- TlGa3Al2Sb6 in P3m1: SevenNet-0 (machine-learned potential) unit cell volume (Z = 1) 378.4 Å³
- Sn2GeSi in P-4m2: vdW-DF2 volume of the conventional unit cell (4 atoms) 129.1 Å³
- In3Ga2AlP6 in P3m1: DFT-PBEsol unit cell volume (Z = 1) 272.6 Å³, volume per atom 22.72 Å³
- corundum-type titanium sesquioxide in R-3c: DFT-r2SCAN unit cell volume (hexagonal axes, 30 atoms) 311.2 Å³
- ZrTiBi in I4/mmm: r2SCAN+rVV10 unit cell volume (12 atoms) 261.0 Å³
- fluorite-type PtAl2 in Fm-3m: MS-B86bl unit-cell volume 207.5 Å³, number of atoms in the cell 12
- cobalt monogermanide in Pm-3m: SevenNet-l3i5 (machine-learned potential) cell volume V 24.69 Å³, number of atoms in the cell 2
- MgCu2ZnO4 in Pmmm: DFT (LDA) volume of the conventional unit cell (8 atoms) 72.98 Å³, volume per atom 9.123 Å³
- MnScO4 in I4_1/amd: r2SCAN+U volume of the unit cell (24 atoms) 276.0 Å³, volume per atom 11.50 Å³
- Sc3Au2Hg in P4/mmm: DFT-r2SCAN conventional cell volume 120.2 Å³, number of atoms in the cell 6
- Ba2Cu2BiSb in P-4m2: HISS+SOC volume of the unit cell (Z = 2) 362.8 Å³, volume per atom 30.24 Å³
- SnSi3O8 in Cmmm: DFT-PBEsol cell volume V 212.8 Å³, number of formula units Z 2